Computed values

| compound | symmetry | system | observed | theory | result |
|---|---|---|---|---|---|
| copper zinc germanium selenide | I-4 | temperature: 300 | Cu2ZnGeSe4 (phase not stated): thermal conductivity 3.21 W/(m K) (300 K) | Boltzmann equation in PET-MAD, on a structure that the potential relaxed and DFT didn't | mean phonon thermal conductivity κph at 300 K from the Peierls-Boltzmann equation with a learned interatomic potential 5.37 W/(m·K); lattice thermal conductivity along the most conductive direction at 300 K from the Boltzmann transport equation with a machine-learned potential 5.68 W/(m·K); lowest directional lattice thermal conductivity at 300 K from the Boltzmann transport equation with a machine-learning interatomic potential 5.22 W/(m·K); ratio of largest to smallest principal lattice thermal conductivity at 300 K from the phonon Boltzmann equation with a machine-learnt potential 1.09; MLIP-BTE average κ_lat at 300 K with no isotope scattering 5.43 W/(m·K); mean frequency-normalised phonon linewidth at 300 K from MLIP-based Boltzmann transport 2.64 % |
| ordered Cd0.5Zn0.5GeAs2 | I-4 | -0.8% uniaxial deformation along [001] | - | DFT-r2SCAN | strain energy 0.305 meV/atom; axial stress under uniaxial loading (tensile positive) -0.488 GPa |